## (11-20) Mg4Pd3Au surface (space group R-3m, rhombohedral), slab thickness = 11.2 Å
DFT (LDA) results
DOS near EF (about ±0.2 eV): 0.347 states/eV per atom

## (100) V5Ir surface (space group Cmmm, orthorhombic), slab thickness = 6.4 Å
DFT-r2SCAN results
DOS near EF (about ±0.2 eV): 0.969 states/eV per atom

## MgCu5 (space group P6/mmm, hexagonal)
DFT-HSE06 results
DOS near EF (about ±0.2 eV): 0.262 states/eV per atom
VRH shear modulus G: 37.97 GPa
E_VRH: 100.7 GPa
c11: 143.4 GPa
c12: 75.13 GPa
c13: 59.99 GPa

## WMoPd4 (space group P4/mmm, tetragonal)
DFT (LDA) results
DOS near EF (about ±0.2 eV): 0.751 states/eV per atom

## CrPt3 (space group Pmmn, orthorhombic)
DFT-PBEsol results
remark: not the ground state
DOS near EF (about ±0.2 eV): 1.325 states/eV per atom
spin polarisation of the electronic states near the Fermi level: 59.63 %
highest spin magnetic moment among all atomic sites: 2.089 Bohr magnetons
measured: CrPt3 (Pm-3m): ordered moment 2.22 μB (for Cr, 300 K, ordered alloy)

## CdHg2Mn2O5 (space group R3m, rhombohedral)
DFT-HSE06 results
DOS near EF (about ±0.2 eV): 0.078 states/eV per atom
spin polarisation of the electronic states near the Fermi level: 64.75 %
highest spin magnetic moment among all atomic sites: 4.166 Bohr magnetons

## LaIr2Sn2 (space group I4/mmm, tetragonal), lattice parameters set to LaIr2Ga2 values
DFT-PBEsol results
DOS near EF (about ±0.2 eV): 0.527 states/eV per atom
VRH shear modulus G: 64.63 GPa
E_VRH: 179.2 GPa
c11: 304.4 GPa
c12: 203.2 GPa
c13: 256.3 GPa

## VSn2Se6 (space group C2/m), +2% uniaxial strain along [010]
MS-PBEl results
DOS near EF (about ±0.2 eV): 0.302 states/eV per atom
spin polarisation of the electronic states near the Fermi level: 64.41 %
highest spin magnetic moment among all atomic sites: 1.495 Bohr magnetons

## CaCu2Ga (space group R-3m), on the lattice of CaCu2Al
DFT-r2SCAN results
DOS near EF (about ±0.2 eV): 0.393 states/eV per atom
average band velocity magnitude at EF: 7.634 10⁵ m/s
VRH shear modulus G: 31.55 GPa
E_VRH: 80.30 GPa
c11: 159.4 GPa
c12: 52.43 GPa

## HfMoZn4 (space group F-43m, cubic)
revTPSS results
DOS near EF (about ±0.2 eV): 0.449 states/eV per atom

## Ti2V4Pd3 (space group Fmm2, orthorhombic), strained +4.5% in shear between [010] and [001]
r2SCAN+SOC results
DOS near EF (about ±0.2 eV): 1.262 states/eV per atom

## LaMnTiSn2 (space group I-4m2)
PBEsol+SOC results
remark: doubtful
DOS near EF (about ±0.2 eV): 0.806 states/eV per atom
highest spin magnetic moment among all atomic sites: 3.016 Bohr magnetons
maximum absolute m_orb over all atomic sites: 0.034 Bohr magnetons

## Co5Al4 (space group I4/mmm)
DFT (LDA) results
DOS near EF (about ±0.2 eV): 1.149 states/eV per atom
spin polarisation of the electronic states near the Fermi level: -35.96 %
highest spin magnetic moment among all atomic sites: 0.481 Bohr magnetons

## CaRh3Ga2 (space group P6/mmm, hexagonal)
DFT-PBEsol results
DOS near EF (about ±0.2 eV): 0.531 states/eV per atom

## (11-20) VMoC surface (space group P3m1, trigonal), slab thickness = 4.4 Å
DFT-HSE06 results
DOS near EF (about ±0.2 eV): 0.455 states/eV per atom

## Hg2PbSiAs4 (space group I-42m, tetragonal)
MVS results
DOS near EF (about ±0.2 eV): 0.100 states/eV per atom

## HfZrCuAuSn4 (space group Pmm2, orthorhombic)
DFT-PBEsol results
DOS near EF (about ±0.2 eV): 0.472 states/eV per atom

## B19 NbPt
vdW-DF-cx results
DOS near EF (about ±0.2 eV): 0.835 states/eV per atom
average band velocity magnitude at EF: 4.239 10⁵ m/s

## NbV4Ir (space group F-43m, cubic)
DFT-PBEsol results
DOS near EF (about ±0.2 eV): 1.269 states/eV per atom
VRH shear modulus G: 82.45 GPa
E_VRH: 220.4 GPa
c11: 331.6 GPa
c12: 171.9 GPa
c44: 84.25 GPa

## B2 CoFe (space group Pm-3m, cubic)
DFT-HSE06 results
DOS near EF (about ±0.2 eV): 0.141 states/eV per atom
spin polarisation of the electronic states near the Fermi level: 76.64 %
highest spin magnetic moment among all atomic sites: 3.342 Bohr magnetons
measured: ordered moment 2.8 μB (for Fe, ordered alloy, approximate, neutron diffraction and magnetization)

## Y3RuIn3Ge2 (space group P-62m)
MS0 results
DOS near EF (about ±0.2 eV): 0.318 states/eV per atom

## Sr2Pt6Si (space group C2/m, monoclinic)
DFT (LDA) results
DOS near EF (about ±0.2 eV): 0.338 states/eV per atom

## Co2IrAl4 (space group R-3m, rhombohedral), lattice parameters set to Co2NiAl4 values
DFT (LDA) results
DOS near EF (about ±0.2 eV): 0.532 states/eV per atom

## L12 Fe3Pt (space group Pm-3m), -3% biaxial strain in the (111) plane
DFT-HSE06 results
DOS near EF (about ±0.2 eV): 0.350 states/eV per atom
spin polarisation of the electronic states near the Fermi level: -51.62 %
highest spin magnetic moment among all atomic sites: 3.293 Bohr magnetons
measured: unstrained Fe3Pt (ordered fcc, Pm-3m): ordered moment 2.7 μB (for Fe)

## Ga3PAs2 (space group Immm, orthorhombic), lattice parameters set to In3PAs2 values
DFT-PBEsol results
DOS near EF (about ±0.2 eV): 0.637 states/eV per atom

## SrZnAgSn2 (space group I-4m2, tetragonal), lattice parameters set to SrMgAgSn2 values
DFT-PBEsol results
DOS near EF (about ±0.2 eV): 0.232 states/eV per atom
direction-averaged Drude plasma frequency: 4.306 eV
basal-plane Drude plasma energy ħω_p: 4.540 eV
intraband plasma energy for polarisation parallel to the c axis: 3.795 eV
mean ρ0 × λ over crystal directions: 24.29 10⁻¹⁶ Ω m²
bulk resistivity × MFP, basal plane: 22.07 10⁻¹⁶ Ω m²

## CaCuIn2 (space group Cmcm), at 1 GPa
DFT-PBEsol results
DOS near EF (about ±0.2 eV): 0.300 states/eV per atom

## BaYb2NiO5 (space group Immm, orthorhombic), -0.75% uniaxial strain parallel to [001]
DFT-PBEsol results
remark: 4f moments left out
DOS near EF (about ±0.2 eV): 0.288 states/eV per atom
spin polarisation of the electronic states near the Fermi level: -65.79 %
highest spin magnetic moment among all atomic sites: 0.885 Bohr magnetons

## plutonium (space group Fddd, orthorhombic), +2.4% (010) biaxial strain
DFT-r2SCAN results
DOS near EF (about ±0.2 eV): 2.054 states/eV per atom
average band velocity magnitude at EF: 2.485 10⁵ m/s
strain-induced change in total energy: 24.97 meV/atom
average in-plane stress (tensile positive): 9.330 GPa

## Zr2NbRh (space group P4/mmm, tetragonal)
DFT-HSE06 results
DOS near EF (about ±0.2 eV): 0.795 states/eV per atom
average band velocity magnitude at EF: 4.238 10⁵ m/s

## (110) tetragonal germanium phosphide surface, slab thickness = 12.5 Å
DFT-HSE06 results
DOS near EF (about ±0.2 eV): 0.342 states/eV per atom

## BaZn3In (space group I4mm)
vdW-DF3-opt2 results
DOS near EF (about ±0.2 eV): 0.619 states/eV per atom